Calculations on SiB₄As₃ in I4̄2m (spin-orbit: if heavy) with r2SCAN yield an electrical resistivity due to phonon scattering at room temperature in the direction of highest conductivity (r²SCAN plus any spin-orbit coupling correction) of 12.32 μΩ·cm, a resistivity anisotropy ρ_max/ρ_min (r2SCAN, with any spin-orbit correction) of 1.01, a phonon-limited electrical resistivity at 77 K from the Ziman formula of 0.73 μΩ·cm, a (1/ρ)(dρ/dT) of the phonon-limited resistivity at room temperature in r2SCAN with any SOC correction of 0.567 % per K, an electron transport relaxation time τtr at room temperature (Drude model, r2SCAN, incl. any SOC correction) of 16.0 fs and a Drude plasma energy at the r2SCAN level, with any correction for the spin-orbit interaction of 4.97 eV.